Q: What does r²SCAN+rVV10 with HSE06 band edges give for the trigonal CaMg2N2(0001)/cubic Ge(111) interface?
A: The valence offset (film less substrate) is -1.12 eV and the conduction offset (film less substrate) is 1.51 eV.

Task: estimate the r²SCAN+rVV10 result for the cubic SiGe(110)/tetragonal AlInP2(100) [zincblende (110)] interface (remark: not checked against measurements).
Answer: valence offset (film less substrate) 0.95 eV and conduction offset (film less substrate) -0.17 eV

Q: What does r²SCAN+rVV10 with HSE06 band edges give for P63/mmc Na3P(10-11) on R-3m MgCN2(01-12)?
A: The valence offset (film less substrate) is 2.39 eV and the conduction offset (film less substrate) is -1.48 eV.

Q: What does r²SCAN+rVV10 with HSE06 band edges give for the ferroelectric orthorhombic HfO2(100)/orthorhombic GeS(001) interface?
A: The valence offset (film less substrate) is -2.86 eV and the conduction offset (film less substrate) is 1.49 eV.